{"formula": "CuS2C2O6F6", "sg": "P-1", "case": "sheet, 1 layer", "xc": "r²SCAN+D3(BJ)", "cleavage energy [J/m2]": 0.12}
{"formula": "Se2 Te1", "sg": "R-3m", "case": "2D sheet, 5 layers", "xc": "r²SCAN+D3(BJ)", "cleavage energy [J/m2]": 0.34}
{"formula": "Al1 Ga1 S1 Se1", "sg": "P-3m1", "case": "2D sheet, 1 layer", "xc": "HSE06+D3", "cleavage energy [J/m2]": 0.19}
{"formula": "In1 S4 Tl5", "sg": "C2/m", "case": "2D sheet, 1 layer", "xc": "rev-vdW-DF2", "cleavage energy [J/m2]": 0.37}
{"formula": "Sb6 Se4 Te5", "sg": "C2/m", "case": "2D sheet, 2 layers", "xc": "r²SCAN+D3(BJ)", "cleavage energy [J/m2]": 0.30}
{"formula": "Pt1 S6 Sn2", "sg": "C2/m", "case": "2D sheet, 1 layer", "xc": "r²SCAN+D3(BJ)", "cleavage energy [J/m2]": 0.32}
{"formula": "Ge1 O6 Pd2", "sg": "C2/m", "case": "2D sheet, 2 layers", "xc": "SevenNet-0+D3(BJ) (machine-learned potential)", "cleavage energy [J/m2]": 0.24}
{"formula": "niobium disulfide (NbS2)", "sg": "P-6m2", "case": "2D sheet, 2 layers", "xc": "r²SCAN+D3(BJ)", "cleavage energy [J/m2]": 0.44}
{"formula": "zinc tetracyanoborate (ZnB2C8N8)", "sg": "P-3m1", "case": "2D sheet, 1 layer", "xc": "rev-vdW-DF2", "cleavage energy [J/m2]": 0.39}
{"formula": "Bi3Te4", "sg": "R-3m", "case": "sheet, 2 layers", "xc": "r²SCAN+D3(BJ)", "cleavage energy [J/m2]": 0.33}
{"formula": "GeP", "sg": "P-3m1", "case": "sheet, 4 layers", "xc": "MACE-MPA-0+D3(BJ) (machine-learned potential)", "cleavage energy [J/m2]": 0.60}
{"formula": "Hf1 Se3 Te1 Zr1", "sg": "C2/m", "case": "2D sheet, 3 layers", "xc": "PET-OMat-S+D3(BJ) (machine-learned potential)", "cleavage energy [J/m2]": 0.44}
{"formula": "As1 P3", "sg": "Pm", "case": "2D sheet, 4 layers", "xc": "r²SCAN+D3(BJ)", "remark": "doubtful", "cleavage energy [J/m2]": 0.25}
{"formula": "chromium disulfide (CrS2)", "sg": "R3m", "case": "2D sheet, 2 layers", "xc": "r²SCAN+D3(BJ)", "cleavage energy [J/m2]": 0.44}
{"formula": "Mg2SeI2", "sg": "P-3m1", "case": "sheet, 3 layers", "xc": "r²SCAN+D3(BJ)", "cleavage energy [J/m2]": 0.23}
{"formula": "In2 Se1 Te1", "sg": "P-3m1", "case": "2D sheet, 2 layers", "xc": "r²SCAN+D3(BJ)", "cleavage energy [J/m2]": 0.25}